Within r²SCAN+rVV10 with HSE06 band edges, interstitial H in Zn4TeSe3 in R3m is found to have a transition level ε(−1/+1) measured from the VBM of 0.75 eV and a transition level ε(−1/+1) measured down from the CBM of 0.77 eV.

Within r²SCAN, Y3RhCu2 in P-3m1, no. 164 is found to have a Bader partial charge averaged over Y sites of 1.55 e, a Bader partial charge averaged over Rh sites of -2.07 e and a Bader partial charge averaged over Cu sites of -1.29 e.

Within r²SCAN+rVV10 and PBEsol+U, FeAs2O in Pmc21, no. 26 is found to have a highest longitudinal-optic (LO) polar mode frequency of 562 cm-1.

K2ZrTeO6 in Fm-3m, no. 225 was studied in r²SCAN+rVV10, where its modulus of rigidity (G) equals 117 GPa and its elastic modulus equals 286 GPa.